DFT results

| Formula | Space group | Method | Colour CIELAB (L*) | Colour CIELAB (a*) | Colour CIELAB (b*) | Colour CIELAB (C*) |
|---|---|---|---|---|---|---|
| Mg2Pd3 | P4/mmm, no. 123 | r²SCAN | 82 | -1 | 4 | 5 |
| Mg4Pd4Pt5 | I4/m, no. 87 | r²SCAN | 84 | 0.00 | 4 | 4 |
| Sc4Ir3Pt | P4/mmm | r²SCAN | 77 | 4 | 24 | 25 |
| gallium | Cmce, no. 64 | r²SCAN | 85 | 0.00 | -9 | 9 |
| Sr6Rh2Ag | P-31m, no. 162 | r²SCAN | 77 | -1 | 3 | 3 |
| SrMgN | Cmcm | r2SCAN+rVV10 | 43 | -17 | -8 | 19 |
| Y8CAs3Te3 | R-3m, no. 166 | r2SCAN+rVV10 | 59 | -6 | -5 | 8 |
| Mg2In8Al | P4/mmm, no. 123 | r²SCAN | 95 | 0.00 | 0.00 | 0.00 |